Fr3NaBr4 in Cmmm
functional: r2SCAN+rVV10
V_zz(Na): -0.49 ×10²¹ V/m²
asymmetry parameter of the electric field gradient at Na: 0.64
modulus of the sodium nuclear quadrupole coupling e²Qq/h: 1.24 MHz
Na NQR frequency ν_NQR (highest line): 0.663 MHz

monoclinic Rb2K2V2O7 in C2/m
functional: r2SCAN meta-GGA
V_zz(K): -0.89 ×10²¹ V/m²
asymmetry parameter of the electric field gradient at K: 0.91
modulus of the potassium nuclear quadrupole coupling e²Qq/h: 1.30 MHz
K NQR frequency ν_NQR (highest line): 0.736 MHz
V_zz(V): 3.69 ×10²¹ V/m²
asymmetry parameter of the electric field gradient at V: 0.26

orthorhombic ordered Mg1.5Zn0.5Sn in Ibam
functional: r2SCAN meta-GGA
V_zz(Zn): 1.79 ×10²¹ V/m²
asymmetry parameter of the electric field gradient at Zn: 0.15
modulus of the zinc nuclear quadrupole coupling e²Qq/h: 5.29 MHz
Zn NQR frequency ν_NQR (highest line): 1.58 MHz
V_zz(Sn): -7.34 ×10²¹ V/m²
asymmetry parameter of the electric field gradient at Sn: 0.52

tetragonal Ba2Ag3InGe4 in P-4m2
functional: r2SCAN meta-GGA
V_zz(Ba): 3.92 ×10²¹ V/m²
asymmetry parameter of the electric field gradient at Ba: 0.80
modulus of the barium nuclear quadrupole coupling e²Qq/h: 22.4 MHz
Ba NQR frequency ν_NQR (highest line): 12.3 MHz
V_zz(In): -4.83 ×10²¹ V/m²
asymmetry parameter of the electric field gradient at In: 0.00

monoclinic Sr2Ni2In in C2/c
functional: r2SCAN meta-GGA
V_zz(Sr): 6.21 ×10²¹ V/m²
asymmetry parameter of the electric field gradient at Sr: 0.79
modulus of the strontium nuclear quadrupole coupling e²Qq/h: 45.8 MHz
Sr NQR frequency ν_NQR (highest line): 7.23 MHz
V_zz(Ni): 0.65 ×10²¹ V/m²
asymmetry parameter of the electric field gradient at Ni: 0.60

Gd2TeO6 in P212121
functional: r2SCAN meta-GGA
V_zz(Te): -3.81 ×10²¹ V/m²
asymmetry parameter of the electric field gradient at Te: 0.59

orthorhombic Ca2Zn2In in Immm
functional: r2SCAN meta-GGA
V_zz(Ca): 0.93 ×10²¹ V/m²
asymmetry parameter of the electric field gradient at Ca: 0.09
modulus of the calcium nuclear quadrupole coupling e²Qq/h: 0.919 MHz
Ca NQR frequency ν_NQR (highest line): 0.197 MHz
V_zz(Zn): 2.15 ×10²¹ V/m²
asymmetry parameter of the electric field gradient at Zn: 0.65

monoclinic AgMnBrCl6 in C2
functional: r2SCAN+U+rVV10
V_zz(Br): 127 ×10²¹ V/m²
asymmetry parameter of the electric field gradient at Br: 0.03
modulus of the bromine nuclear quadrupole coupling e²Qq/h: 947 MHz
Br NQR frequency ν_NQR (highest line): 474 MHz

monoclinic Cd4GeS6 in Cc
functional: r2SCAN meta-GGA
V_zz(Ge): 1.98 ×10²¹ V/m²
asymmetry parameter of the electric field gradient at Ge: 0.74
modulus of the germanium nuclear quadrupole coupling e²Qq/h: 9.39 MHz
Ge NQR frequency ν_NQR (highest line): 1.49 MHz

LiCaNiF6 in P-31c
functional: r2SCAN+U
V_zz(Li): -0.011 ×10²¹ V/m²
asymmetry parameter of the electric field gradient at Li: 0.00
modulus of the lithium nuclear quadrupole coupling e²Qq/h: 0.010 MHz
Li NQR frequency ν_NQR (highest line): 0.005 MHz
V_zz(Ca): -1.11 ×10²¹ V/m²
asymmetry parameter of the electric field gradient at Ca: 0.00

Ba2SrTc2N6 in C2/m
functional: r2SCAN meta-GGA
V_zz(Ba): 6.91 ×10²¹ V/m²
asymmetry parameter of the electric field gradient at Ba: 0.33
modulus of the barium nuclear quadrupole coupling e²Qq/h: 39.4 MHz
Ba NQR frequency ν_NQR (highest line): 20.1 MHz
V_zz(Sr): -6.83 ×10²¹ V/m²
asymmetry parameter of the electric field gradient at Sr: 0.06

Cu5Ga in P-62m
functional: r2SCAN meta-GGA
V_zz(Ga): 0.22 ×10²¹ V/m²
asymmetry parameter of the electric field gradient at Ga: 0.00
modulus of the gallium nuclear quadrupole coupling e²Qq/h: 0.921 MHz
Ga NQR frequency ν_NQR (highest line): 0.461 MHz